Computed values

With r2SCAN, we obtain for GeS (space group P213) a net moment of 0.00 μB per formula unit.

Calculations on YSb(BO3)2 (space group R-3, #148) with PBE yield a net moment of 0.00 μB per formula unit.

With r2SCAN, we obtain for Cu5RuO4 (space group P-1, #2) a net moment of 0.1 μB per formula unit.

Calculations on HfFeMg4 (space group F-43m, #216) with mBEEF (remark: not the ground state) yield a net moment of 0.58 μB per formula unit.

With r²SCAN+rVV10, we obtain for La2TeI2 (space group R-3m, #166) a net moment of 0.00 μB per formula unit.

Calculations on MnCo2Ni (space group Fm-3m, #225) with r2SCAN yield a net moment of 7.63 μB per formula unit.

With r2SCAN, we obtain for AgBiS2 (space group R-3m, #166) a net moment of 0.00 μB per formula unit.

With HSE06+D3, we obtain for CuSbS3 (space group P21/c, #14) a net moment of 0.00 μB per formula unit.

Calculations on tetragonal SnO with PBEsol yield a net moment of 0.00 μB per formula unit.

With r²SCAN+rVV10, we obtain for PdSe (space group R-3m, #166) a net moment of 0.00 μB per formula unit.

Calculations on SrCr2Nb2O9 (space group Cmc21, #36) with PBE+U (remark: another spin order may be lower) yield a net moment of 6.01 μB per formula unit.

Calculations on Fe4GaSb (space group P3m1, #156) with r2SCAN yield a net moment of 9.63 μB per formula unit.

Calculations on CaY2BeO5 (space group P21/c) with r2SCAN yield a net moment of 0.00 μB per formula unit.

With r²SCAN+U, we obtain for FeSnRuO6 (space group P42nm, #102) a net moment of 2.00 μB per formula unit.

Calculations on ZrAs2Se5 (space group C2/m, #12) with r²SCAN+rVV10 yield a net moment of 0.00 μB per formula unit.

Calculations on Co3NiPt5 (space group I4mm, #107) with r2SCAN yield a net moment of 8.96 μB per formula unit.

Calculations on DyVO4 (space group I41/amd) with r2SCAN (remark: other calculations of this phase find no net moment) yield a net moment of 5.00 μB per formula unit.

Calculations on Ni3Cu3Te (space group Amm2) with r2SCAN (remark: the magnetic order is undecided) yield a net moment of 0.00 μB per formula unit.

Calculations on ZrSnN2 (space group R-3m, #166) with r2SCAN yield a net moment of 0.00 μB per formula unit.

With r2SCAN, we obtain for BaAgCuSiSe4 (space group I-4, #82) a net moment of 0.00 μB per formula unit.

Calculations on CoNi2Cu2 (space group R3m, #160) with AM05 (remark: another spin order may be lower) yield a net moment of 2.21 μB per formula unit.

Calculations on EuLi4P3 (space group P4/mmm, #123) with PBEsol+SOC (remark: another spin order may be lower) yield a net moment of 6.46 μB per formula unit.

Calculations on RhCo3 (space group Pm-3m, #221) with PBE yield a net moment of 5.90 μB per formula unit.

Calculations on Co2V4O13 (space group C2/m, #12) with r²SCAN+U yield a net moment of 0.00 μB per formula unit.